{"compound": "film of V(100) on PdHg(101), lattice match 2", "method": "r2SCAN+rVV10", "work of interfacial separation [J/m2]": 3.18, "shortest film–substrate distance [Å]": 2.52, "Φ(V) − Φ(PdHg) [eV]": -0.808}
{"compound": "film of RuO2(110) on K2Se3(110)", "method": "r2SCAN+rVV10", "remark": "this method failed a lab check: work of separation", "work of interfacial separation [J/m2]": 0.756}
{"compound": "film of Cu2CdGeSe4(001) on tetragonal PbTiO3(100)", "method": "r2SCAN+rVV10", "work of interfacial separation [J/m2]": 0.77, "shortest film–substrate distance [Å]": 1.94, "interfacial dipole shift [eV]": 0.04}
{"compound": "film of NiAs(10-11) on La2BiO2(103), lattice match 2", "method": "r2SCAN+rVV10", "work of interfacial separation [J/m2]": 1.14, "shortest film–substrate distance [Å]": 2.00, "Φ(NiAs) − Φ(La2BiO2) [eV]": 1.36}
{"compound": "P-3m1 Li2CeP2(0001) on F-43m GaAs(111)B", "method": "r2SCAN+rVV10", "work of interfacial separation [J/m2]": 1.10, "shortest film–substrate distance [Å]": 2.45, "interfacial dipole shift [eV]": -2.27}
{"compound": "film of CsICl2(01-12) on AlAs(110)", "method": "r2SCAN+rVV10", "work of interfacial separation [J/m2]": 0.666, "shortest film–substrate distance [Å]": 2.22, "interfacial dipole shift [eV]": 0.478}
{"compound": "film of Hf2Te(001) on Ti(0001), lattice match 2", "method": "r2SCAN+rVV10", "work of interfacial separation [J/m2]": 2.46, "shortest film–substrate distance [Å]": 2.77, "Φ(Hf2Te) − Φ(Ti) [eV]": -1.28}
{"compound": "film of Ca(100) on TiC(100)", "method": "r2SCAN+rVV10", "work of interfacial separation [J/m2]": 1.53, "shortest film–substrate distance [Å]": 2.50, "Φ(Ca) − Φ(TiC) [eV]": -1.80}
{"compound": "film of MgAl2O4(110) on AlAs(110)", "method": "r2SCAN+rVV10", "work of interfacial separation [J/m2]": 1.59, "shortest film–substrate distance [Å]": 1.81, "interfacial dipole shift [eV]": -1.54}
{"compound": "film of LaSn3(110) on Nb2Se(001)", "method": "r2SCAN+rVV10", "work of interfacial separation [J/m2]": 1.13, "shortest film–substrate distance [Å]": 3.00, "Φ(LaSn3) − Φ(Nb2Se) [eV]": -0.310}
{"compound": "P4/mbm RbAlF4(100) on Pc Ag2ZnSiS4(010)", "method": "r2SCAN+rVV10", "work of interfacial separation [J/m2]": 0.37, "shortest film–substrate distance [Å]": 2.06, "interfacial dipole shift [eV]": -1.65}
{"compound": "P63/mmc Ti(10-10) on P63mc BeO(11-20)", "method": "r2SCAN+rVV10", "remark": "this method failed a lab check: work of separation", "work of interfacial separation [J/m2]": 1.46}